Computed values

With DFT (r2SCAN), we obtain for AgPtPd₃Sr (space group R3m) an E_form of -0.40 eV per atom.
Calculations on Bi₂Sr₄O (space group I4mm) with r²SCAN+rVV10 yield a VB1–VB2 splitting of 0.00 eV.
With r²SCAN+rVV10, we obtain for C₁₇H₁₅BrO (space group P2₁) a 4p-projected electron count per Br site in the occupied bands of 5.0 and a barycentre of the filled part of the Br 4p band referenced to the valence band edge E_v of -2.61 eV.
With r²SCAN+U, we obtain for MnLi₂Na₂O₄ (space group C2/m) a magnetization of 0.37 T.
Calculations on AlIn₂P₃ (space group Cc) with DFT (r2SCAN) yield a shear modulus G of 39 GPa and a Young's modulus E of 101 GPa.
With DFT (r2SCAN), we obtain for In₂MgGeN₄ (space group I4̄2m) a shear modulus G of 69.7 GPa, a Young's modulus E of 181 GPa, a Poisson coefficient of 0.30, a ρ of 5.84 g/cm^3, a B of 149 GPa and a universal elastic anisotropy index of 1.3.
With r²SCAN+SOC, we obtain for Ag₃ScAs₂O₈ (space group C2/m) (remark: The undoped crystal's own electrons and holes change the coefficient by 10 μV/K or more up to 10¹⁸ per cm³ at 900 K, and the second set's often at heavier doping and lower temperature too. Those values hang on the gap, and on giving electrons and holes the same relaxation time. r2SCAN usually makes a gap too narrow. HSE06 gives these bands a gap of 2.61 eV; The holes are so heavy that they may hop rather than move in bands, which the calculation assumes) a conductivity-to-relaxation-time ratio (undoped, most conductive direction, 900 K) of 0.0031 ×10¹⁸ per Ω m s, an electrical conductivity divided by relaxation time (undoped, second-best conducting axis, 900 K) of 0.0028 ×10¹⁸ per Ω m s and an undoped electrical conductivity over relaxation time along the third principal axis at 900 K of 0.0022 ×10¹⁸ per Ω m s.
With r²SCAN+rVV10 and r²SCAN, we obtain for InYBa₂Te₅ (space group Cmc2₁) an effective e_33 along the optimum direction of 0.16 C m⁻², a maximum longitudinal piezoelectric strain constant of 4.3 pC/N, a largest shear piezoelectric modulus d of 9.8 pC/N, a hydrostatic d coefficient magnitude of 4.3 pC/N, a maximum longitudinal g coefficient of 34.9 mV m/N and a (k_t²)_max of 0.4 %.
Calculations on the (112̄0) facet of Ga₂Y (space group P6/mmm) with DFT (r2SCAN) yield an E_vac − E_F of 4.28 eV.
With DFT (r2SCAN), we obtain for GaZr₄C₂As (space group P6̄m2) a 4d-projected electron count per Zr site in the occupied bands of 2.9, a 4s-projected electron count per Ga site in the occupied bands of 1.3, a barycentre of the filled part of the Ga 4s band referenced to the Fermi energy of -5.70 eV, a 4p-projected electron count per Ga site in the occupied bands of 2.2, a barycentre of the filled part of the Ga 4p band referenced to the Fermi energy of -1.70 eV and a 2p-projected electron count per C site in the occupied bands of 3.3.
With r²SCAN+rVV10 with HSE06 band edges, we obtain for the point defect F_O in C₂H₅NaO₆P₂Zn (space group P2₁/c) (position 4e, fractional coordinates 0.38, 0.54, 0.08, with the crystal's decomposition phases as atomic reservoirs) an energy of formation for net charge +1 with the electron chemical potential at the VBM of -2.74 eV and an energy of formation for net charge -1 with the electron chemical potential at the VBM of 4.73 eV.
With r²SCAN+U+rVV10, we obtain for CoMg₂Br₆ (space group P3̄1m) an E_form of -1.36 eV per atom.
Calculations on Sn₅Se₄ (space group P2₁/c) with r²SCAN+rVV10 shifted to the HSE06 gap yield a long-wavelength refractive index of 4.48, an ε_inf of 20.1, an index of refraction at 589 nm of 3.71, a long-wavelength birefringence of 0.142, a 589 nm birefringence of 0.162 and a direct absorption onset at α = 1 μm⁻¹ of 0.80 eV.
With DFT (r2SCAN), we obtain for amorphous Si54Ca37B9 oxynitride with 43% N (remark: a learned potential made the glass) a static dielectric constant of 9.242.
Calculations on TiK₂Br₄I₂ (space group C2/m) (at 3 GPa) with DD-r²SCANH yield an optical absorption threshold at 10 per micron of 2.653 eV, a power reflection coefficient at 589 nm of 18.07 %, an index of refraction at 589 nm of 2.479, an optical constant k at λ = 589 nm of 0.000, an index of refraction at 193 nm of 1.876 and an optical constant k at λ = 193 nm of 0.374.
With DFT (r2SCAN), we obtain for Pt₆YSb (space group P4/mmm) a ħω_p of 2.75 eV, a root-mean-square Fermi velocity of 3.58 ×10⁵ m/s, a ρλ of 28.5 ×10⁻¹⁶ Ω m², a minimum plasma frequency of 2.73 eV, a highest plasma frequency ω_p in any direction of 2.80 eV and a product of bulk resistivity and mean free path (ρ_0λ) along the optimal axis of 28.0 ×10⁻¹⁶ Ω m².
Calculations on VMgCaI₆ (space group P312) (biaxially strained by -1% in the (0001) plane) with rVV10 yield a magnetic moment of 0.33 μ_B/atom.
With r²SCAN+U, we obtain for TaMnCa₂O₆ (space group P2₁/m) a bulk modulus of 159 GPa.
With hybrid DFT (HSE06), we obtain for Ru2PtAl3 (space group Cmmm) (at 4.5 GPa) a near-Fermi-level density of states (DOS, window half-width ≈ 0.2 eV) of 0.151 states/eV per atom.
Calculations on RbAg2FeV2O8 (space group P-3) with r²SCAN+U yield a magnetic moment of 0.00 μ_B/atom.
Calculations on Sn₂In₂Mg₄CaSr (space group Amm2) with DFT (r2SCAN) yield a minimum optical phonon frequency ω_min at the Γ point (imaginary modes negative) of 59.09 cm⁻¹.
With DFT (r2SCAN), we obtain for KNaTiO3 (space group C2/c) a √⟨u_a²⟩ of K at 298 K of 0.138 Å, an rms displacement of K along the b axis at 298 K of 0.138 Å, a root-mean-square displacement of potassium along the c axis at 298 K of 0.117 Å, a √⟨u_a²⟩ of Na at 298 K of 0.098 Å, an rms displacement of Na along the b axis at 298 K of 0.102 Å and a root-mean-square displacement of sodium along the c axis at 298 K of 0.105 Å.
With DFT (r2SCAN), we obtain for Sc5TiCu4 (space group P4/mmm) a shortest Sc–Cu bond length of 2.79 Å and a shortest Sc–Ti bond length of 3.08 Å.
With r²SCAN+rVV10, we obtain for AuRb₆Br₅ (space group C2/m) an average Rb Bader charge of 0.83 e, an average Au Bader charge of -0.79 e and an average Br Bader charge of -0.84 e.